Calculations on SrAs2O6 [P-31m] with derived from HSE06, and from the study of self-trapping (r²SCAN, with the carrier's self-interaction removed), with any spin-orbit correction yield a calculated energy gap, corrected for any spin-orbit coupling, minus the depth of the self-trapped electron state below the CBM of 3.52 eV.
With derived from HSE06, and from the study of self-trapping (r²SCAN, with the carrier's self-interaction removed), with any spin-orbit correction, we obtain for Rb4NaSnWO3F9 [R3m] a calculated energy gap, corrected for any spin-orbit coupling, minus the depth of the self-trapped electron state below the CBM of 1.38 eV.